Simulation summary

| Compound | Space group | Case | Theory | Remark | Result | observed |
|---|---|---|---|---|---|---|
| LiScRhAs | F-43m, #216 | - | PET-MAD-S 1.6 (machine-learned potential) | - | lowest q = 0 optical phonon frequency ν<sub>opt</sub> (minus sign if imaginary) 139.0 1/cm | - |
| TiSn(BO3)2 | R-3 | - | DFT (r2SCAN) | - | V/N 11.1 Å^3/atom | - |
| Ag<sub>2</sub>CdSiTe<sub>4</sub> | I-42m, #121 | - | r2SCAN+rVV10 and r2SCAN | - | ⟨ε<sub>∞</sub>⟩ 9.36 | - |
| Co<sub>2</sub>FeGe | P4/mmm, #123 | - | DFT (r2SCAN) | - | 450 nm reflectance 52 %; 550 nm reflectance 56 %; 633 nm reflectance 58 %; 650 nm reflectance 57 % | - |
| wolframite-type MgMoO<sub>4</sub> | - | cell and ions relaxed in r2SCAN+rVV10 | DFT (r2SCAN) | - | high-frequency dielectric constant 4.51 | - |
| FeRu<sub>5</sub>Al<sub>4</sub> | P4/mmm, #123 | - | DFT (r2SCAN) | - | magnetic moment per atom 0.00 μB/atom | - |
| Ni<sub>3</sub>BAs | C2/m, #12 | - | DFT (r2SCAN) | - | ρλ product along the least favorable axis 21.9 ×10⁻¹⁶ Ω m² | - |
| Mg<sub>2</sub>ZrAl | P4/mmm, #123 | - | DFT (r2SCAN) | - | principal EFG component V<sub>zz</sub> at the Mg site 1.54 ×10²¹ V/m²; (V<sub>xx</sub> − V<sub>yy</sub>)/V<sub>zz</sub> at the Mg site 0.14; magnitude of C<sub>Q</sub>(Mg) 7.41 MHz; frequency of the uppermost Mg NQR line 2.21 MHz; principal EFG component V<sub>zz</sub> at the Zr site 3.42 ×10²¹ V/m²; (V<sub>xx</sub> − V<sub>yy</sub>)/V<sub>zz</sub> at the Zr site 0.00 | - |
| CaLa<sub>2</sub>Te<sub>3</sub> | Immm, #71 | - | r2SCAN+rVV10 | - | absorptive part ε<sub>2</sub> of the interband dielectric function averaged from 800 to 2500 nm 7.7 | - |
| Zr<sub>9</sub>Re<sub>4</sub>P | P6<sub>3</sub>/mmc, #194 | - | DFT (r2SCAN) | - | principal EFG component V<sub>zz</sub> at the P site -2.35 ×10²¹ V/m²; (V<sub>xx</sub> − V<sub>yy</sub>)/V<sub>zz</sub> at the P site 0.00 | - |
| C18H33N3O5 | P1 | - | r2SCAN+rVV10 | - | average partial charge on carbon by Bader partitioning 0.33 e; average partial charge on hydrogen by Bader partitioning 0.07 e; average partial charge on oxygen by Bader partitioning -1.05 e; average partial charge on nitrogen by Bader partitioning -0.96 e | - |
| Rh<sub>2</sub>Al<sub>3</sub> | Fddd, #70 | - | PET-OMAD-S (machine-learned potential) | - | V/N 13.9 Å^3/atom | - |
| MoRuAu | I4mm | - | PET-OMAD-S (machine-learned potential) | - | lowest q = 0 optical phonon frequency ν<sub>opt</sub> (minus sign if imaginary) 138.2 1/cm | - |
| amorphous Si<sub>0.371</sub>B<sub>0.443</sub>N<sub>0.186</sub>:H (30 at.% H, 1.733 g/cm3) | - | - | r2SCAN with HSE06's shift | a learned potential made the glass; this method failed a lab check: refractive index | n at 633 nm 2.643 | - |
| Rb<sub>2</sub>PoTe<sub>3</sub>O<sub>12</sub> | R-3m, #166 | - | DFT (r2SCAN) | - | electron DOS mass m<sub>de</sub> 0.78 m_0; CB effective density of states at room temperature 1.7e+19 cm^-3; energy offset of the second conduction band from the first 1.68 eV; hole mass 2.3 m_0; m<sub>dh</sub>* 5.3 m_0; effective density of states at the valence band edge at room temperature 3.1e+20 cm^-3 | - |
| Ba<sub>2</sub>CuNiO<sub>4</sub> | C2/m, #12 | (001) in-plane biaxial strain of -1% | hybrid DFT (HSE06) | without LO-TO splitting | top zone-centre optical mode 587 1/cm | - |
| Ta<sub>2</sub>P<sub>3</sub> | P-6m2, #187 | - | DFT-PBEsol | - | lowest q = 0 optical phonon frequency ν<sub>opt</sub> (minus sign if imaginary) 108.0 1/cm; phonon-limited in-plane resistivity ρ<sub>ab</sub> at room temperature 48.77 μΩ cm; c-axis ρ<sub>e</sub>-ph at room temperature 64.91 μΩ cm; λ 0.448; conduction-electron mean free path at room temperature 4.223 nm | - |
| Ga<sub>6</sub>N<sub>5</sub>As | P31m, #157 | - | r2SCAN0 | - | computed minimum direct band gap 3.073 eV | - |
| Na<sub>2</sub>ZnS<sub>2</sub> | Ibam, #72 | holes | HSE06 + SOC | - | maximum PF/τ at room temperature 13 ×10¹⁰ W/(m K² s); maximum PF/τ at 600 K 29 ×10¹⁰ W/(m K² s); maximum PF/τ at 900 K 36 ×10¹⁰ W/(m K² s) | - |
| NiBi | Cmcm | Mn substituting for Ni, 1 in 12 | BEEF-vdW | - | density of states N(E) averaged over approximately E<sub>F</sub> ± 0.4 eV 0.657 states/eV per atom; degree of spin polarisation around E<sub>F</sub> -7.31 %; total spin magnetic moment of the cell 4.05 Bohr magnetons; max. atomic spin moment m<sub>s</sub> 3.568 Bohr magnetons | - |
| MgTi<sub>5</sub>Mn<sub>4</sub> | P4/mmm, #123 | - | DFT (r2SCAN) | - | absorptive part of the interband relative permittivity at 0.5 eV 69; absorptive part of the interband relative permittivity at 0.75 eV 54; absorptive part of the interband relative permittivity at 1 eV 37; absorptive part of the interband relative permittivity at 1.25 eV 34; absorptive part of the interband relative permittivity at 1.5 eV 26; absorptive part of the interband relative permittivity at 2 eV 24 | - |
| Li<sub>2</sub>Ag<sub>3</sub>ReO<sub>6</sub> | C2/m, #12 | - | hybrid DFT (HSE06) | - | static ε<sub>r</sub> 40.3 | - |
| Ce<sub>2</sub>PdPtP<sub>2</sub> | P-6m2, #187 | - | DFT (r2SCAN) | - | heat of formation -1.44 eV/atom | - |
| NpSeF | P-6m2, #187 | - | DFT (r2SCAN) | - | effective mass of holes in the a–b plane 35 m_0; m*<sub>h</sub>,∥c 0.73 m_0 | - |
| ε-NiIn | P6/mmm | at 600 K | DFT (r2SCAN) | metallic, and in good metals electrons carry most of the heat; by r2SCAN, their part is 89 W/(m K) at 300 K; the lattice part leaves out scattering by electrons, so may be too high | phonon thermal conductivity 2.7 W/(m·K); κ<sub>L</sub> (isotopically pure) 2.7 W/(m·K); κ<sub>L</sub> at 100 nm grain size 2.3 W/(m·K); lattice thermal diffusivity α<sub>L</sub> 1.1 mm²/s; volumetric specific heat at constant volume 2.40 MJ/(m³ K); anharmonic linewidth/frequency (heat-capacity-weighted, %) 3.0 | - |
| CsHoHgTe<sub>3</sub> | Cmcm, #63 | - | r2SCAN+rVV10 | - | nearest-neighbour Hg–Te distance 2.78 angstrom; nearest-neighbour Ho–Te distance 3.10 angstrom; nearest-neighbour Cs–Te distance 3.83 angstrom | - |
| NdYS3 | Pnma | - | hybrid DFT (HSE06) | 4f levels left out | computed minimum direct band gap 1.53 eV | - |
| Na3ScBr6 | P-31c | - | r2SCAN+rVV10 shifted to the HSE06 gap | - | static index of refraction (electronic only) 1.77; high-frequency dielectric constant 3.12; n(589 nm) 1.81; long-wavelength birefringence 0.013; 589 nm birefringence 0.015; Abbe number V<sub>d</sub> 26 | - |
| ZnTeSe (88.9% Se) | F-43m, #216 | random substitutional alloy | hybrid DFT (HSE06) | - | computed VBM–CBM gap 2.34 eV | - |
| KLiSi2O5 | P21 | - | DFT (r2SCAN) | - | n for E ∥ (θ = 54° from z, φ = 0° from x) 1.540; n for E ∥ (θ = 36° from z, φ = 180° from x) 1.550; index of refraction for b-polarized light 1.553 | KLiSi2O5 (phase not stated): refractive index = 1.54 (at 589 nm, middle principal value) |
| ordered Ge<sub>0.0625</sub>Si<sub>0.9375</sub>C | P3m1, #156 | - | r2SCAN+rVV10 | - | magnetic moment per atom 0.00 μB/atom | - |
| NaInSi<sub>2</sub>O<sub>6</sub> | C2/c, #15 | holes | HSE06 + SOC | - | Seebeck coefficient (1e+18 cm⁻³ doping, 900 K) 800 μV/K; Seebeck coefficient (1e+19 cm⁻³ doping, 900 K) 602 μV/K; Seebeck coefficient (1e+20 cm⁻³ doping, 900 K) 404 μV/K; Seebeck coefficient (1e+21 cm⁻³ doping, 900 K) 208 μV/K | - |